First-principles data

BaIr2O6 (P-31m) / r2SCAN / states at Fermi level with spin-orbit coupling: 0.03 per eV per atom
Sb₃Te (Pmm2, no. 25) / r2SCAN+rVV10 / states at Fermi level with spin-orbit coupling: 0.50 per eV per atom
AgAuAl (I4mm, no. 107) / r2SCAN / states at Fermi level with spin-orbit coupling: 0.24 per eV per atom
CoPtCrO₆ (C2/c, no. 15) / r2SCAN+U / states at Fermi level with spin-orbit coupling: 0.21 per eV per atom
Sc₃Pd₂PtIn₃ (P6̄2m, no. 189) / r2SCAN / states at Fermi level with spin-orbit coupling: 0.83 per eV per atom
BaPtGaAl₂ (I4mm, no. 107) / r2SCAN / states at Fermi level with spin-orbit coupling: 0.41 per eV per atom
Pd₅BiSb (P4/mmm, no. 123) / r2SCAN / states at Fermi level with spin-orbit coupling: 0.68 per eV per atom
Mg₂Co₃Sn (R3̄m, no. 166) / r2SCAN / states at Fermi level with spin-orbit coupling: 0.39 per eV per atom